First-principles data

compound  symmetry  functional  result
W2Al intermetallic  I4/mmm, no. 139  HSEsol+SOC  unit cell volume (Z = 2) 91.22 Å³
Ti4NiZn3 intermetallic  P4/mmm, no. 123  r²SCAN  unit cell volume 119.6 Å³; number of formula units Z 1
Ra4Hg2SnBi  P4/mmm  GGA-PBEsol  unit cell volume 311.6 Å³; number of atoms in the cell 8
Pb2Si2CGe3  Cmm2, no. 35  SOGGA  unit cell volume 356.0 Å³; number of atoms in the cell 16
MnFePd3Ni3 intermetallic  C2/m, no. 12  SevenNet-0 (machine-learned potential)  unit cell volume 208.2 Å³; number of formula units Z 2; volume per atom 13.01 Å³
full-Heusler SnVFe2  -  rVV10  unit cell volume 220.3 Å³; number of formula units Z 4
ErRh2PtB  P4/mmm  HSE06  unit cell volume (5 atoms) 73.33 Å³; volume per atom 14.67 Å³
Sc3RuAl3Sn2  P-62m  r²SCAN  unit cell volume (9 atoms) 176.2 Å³
MgInP (magnesium indium phosphide)  P3m1, no. 156  N12  unit cell volume 63.93 Å³; number of formula units Z 1
Pt4Ag5 intermetallic  I4/mmm, no. 139  GGA-PBEsol  unit cell volume 284.7 Å³; number of atoms in the cell 18
germanium dioxide  Pnma, no. 62  r²SCAN  unit cell volume 145.2 Å³; number of atoms in the cell 12
NbMo intermetallic  Amm2, no. 38  BEEF-vdW  unit cell volume 270.0 Å³; number of formula units Z 8; volume per atom 16.88 Å³
MgSn2F6 (magnesium tin fluoride)  P21/c, no. 14  r²SCAN  unit cell volume (Z = 2) 334.8 Å³
Fe2CrO6  I4122  GGA-PBE  unit cell volume 1289 Å³; number of atoms in the cell 36; volume per atom 35.80 Å³
ScLi2AsS4  C2/m, no. 12  MACE-MPA-0 (machine-learned potential)  unit cell volume (Z = 2) 290.1 Å³
Rb2AgRuCl6  C2/m  r2SCAN+rVV10  unit cell volume 528.0 Å³; number of atoms in the cell 20; volume per atom 26.40 Å³
Nb2Au12ZnNi intermetallic  I4/mmm, no. 139  GGA-PBEsol  unit cell volume (32 atoms) 529.5 Å³
LiYCu2Sb2 (lithium yttrium copper antimonide)  P-3m1, no. 164  r2SCAN+rVV10  unit cell volume 115.6 Å³; number of formula units Z 1
C15 CaAl2  Fd-3m  LDA  unit cell volume 485.8 Å³; number of formula units Z 8
indium germanate  Fd-3m, no. 227  GGA-PBEsol  unit cell volume 927.6 Å³; number of formula units Z 8
LaIr2Zn2B (lanthanum iridium zinc boride)  P4/mmm, no. 123  MACE-MPA-0 (machine-learned potential)  unit cell volume 100.8 Å³; number of atoms in the cell 6; volume per atom 16.81 Å³
CsMnCrBr6 (cesium manganese chromium bromide)  F-43m, no. 216  r2SCAN+U+rVV10  unit cell volume (36 atoms) 1126 Å³
RuKRb2OF5  I4mm, no. 107  r²SCAN  unit cell volume (Z = 2) 355.6 Å³
SrLa2YRu intermetallic  P4/mmm, no. 123  r²SCAN  unit cell volume (5 atoms) 179.7 Å³